Computed values

Within PBEsol, Cd2HgSeTe2 (Imm2) is found to have a conventional cell volume of 387.2 Å³ and a number of atoms in the cell of 12.
Ag9Cu (P4/mmm) was studied in EAM (force field), where its conventional cell volume (Z = 1) equals 165.6 Å³ and its volume per atom equals 16.56 Å³.
Within PBEsol+U, tetragonal ZrOS (P4/nmm) is found to have a conventional cell volume (6 atoms) of 80.61 Å³.
Within PBE, GaBAsSb (Pmm2) is found to have a conventional cell volume of 84.34 Å³ and a number of formula units Z of 1.
Within PBE, rutile niobium(IV) oxide is found to have a conventional cell volume of 71.39 Å³ and a number of atoms in the cell of 6.
Within SevenNet-0 (machine-learned potential), dihafnium selenide (P6_3/mmc) is found to have a conventional cell volume (6 atoms) of 126.6 Å³.
Within PBEsol, Nb3V2Zn (Cmmm) is found to have a conventional cell volume (12 atoms) of 184.4 Å³ and a volume per atom of 15.36 Å³.
Within r2SCAN+D4, Li3ICl6 (P-1) is found to have a conventional cell volume of 248.1 Å³, a number of formula units Z of 1 and a volume per atom of 24.81 Å³.
Sn3SSe2Te3 (P3m1) was studied in LDA (remark: doubtful: it relaxed to a cell whose proportions differ from the given one's by over 8%), where its conventional cell volume equals 237.0 Å³ and its number of formula units Z equals 1.
Within r2SCAN+D4, Bi2ZnO4 (Ccce) is found to have a conventional cell volume of 442.4 Å³, a number of formula units Z of 4 and a volume per atom of 15.80 Å³.
Mg3HfSn2O9 (P4/mmm) was studied in PBEsol, where its conventional cell volume (Z = 1) equals 192.7 Å³.
Zr3Au5 (P4/mmm) was studied in PET-OMat-S (machine-learned potential), where its conventional cell volume equals 155.1 Å³ and its number of atoms in the cell equals 8.
MoCu2Al (Cmmm) was studied in HSE06, where its conventional cell volume equals 105.3 Å³, its number of formula units Z equals 2 and its volume per atom equals 13.16 Å³.
Hf4Co2Ni2SiGe7 (Cm) was studied in HSE06, where its conventional cell volume equals 485.2 Å³ and its number of formula units Z equals 2.
Within vdW-DF-cx, Pt5In (P-62m) is found to have a conventional cell volume of 95.11 Å³ and a number of atoms in the cell of 6.
Within r2SCAN+SOC, SrPd4Ag (F-43m) is found to have a conventional cell volume (24 atoms) of 442.3 Å³.
YMgPb (I4/mmm) was studied in r²SCAN, where its conventional cell volume equals 317.3 Å³ and its number of atoms in the cell equals 12.
Within PET-OMat-S (machine-learned potential), SrCaHf2Sb4 (P2/m) is found to have a conventional cell volume of 233.5 Å³ and a number of formula units Z of 1.
Within HSE06, NaGaH3 (C2/m) is found to have a conventional cell volume (20 atoms) of 273.2 Å³.
Sc2Pt3CuSi4 (P-4m2) was studied in r²SCAN, where its conventional cell volume (Z = 1) equals 158.7 Å³.
Within r2SCAN+rVV10, Rb2HgP (R-3m) is found to have a conventional cell volume (hexagonal axes) of 840.7 Å³ and a number of atoms in the cell of 24.
Within PBEsol, Mg2ZnSTe2 (Imm2) is found to have a conventional cell volume of 333.7 Å³ and a number of atoms in the cell of 12.
LuTaSe4 (P2/c) was studied in PET-MAD-S 1.6 (machine-learned potential), where its conventional cell volume equals 292.6 Å³ and its number of atoms in the cell equals 12.
NbW2Ta (P2/m) was studied in PET-OMat-S (machine-learned potential), where its conventional cell volume equals 68.32 Å³ and its number of formula units Z equals 1.
MgTi2Sn (P4/mmm) was studied in PET-MAD-S 1.6 (machine-learned potential), where its conventional cell volume equals 74.76 Å³ and its number of atoms in the cell equals 4.
YAgO2 (P2/m) was studied in rMS-RPBEl, where its conventional cell volume (8 atoms) equals 127.8 Å³.
Within rev-vdW-DF2, BaMgPbAs2 (R-3m) is found to have a conventional cell volume (hexagonal axes, 30 atoms) of 884.1 Å³ and a volume per atom of 29.47 Å³.
Within PBE, Ni7Zn5B3 (Pmma) is found to have a conventional cell volume of 320.4 Å³ and a number of atoms in the cell of 30.
Within PBEsol, Ti3Nb2Ru3 (Cmmm) is found to have a conventional cell volume (16 atoms) of 240.7 Å³.
cotunnite-type magnesium dihydride was studied in WC, where its conventional cell volume (Z = 4) equals 98.43 Å³ and its volume per atom equals 8.202 Å³.
PbSi2N4 (I-42d) was studied in PBE, where its conventional cell volume equals 337.9 Å³ and its number of atoms in the cell equals 28.
Pd3Bi2S2 (C2/m) was studied in r2SCAN+rVV10, where its conventional cell volume (Z = 4) equals 582.7 Å³ and its volume per atom equals 20.81 Å³.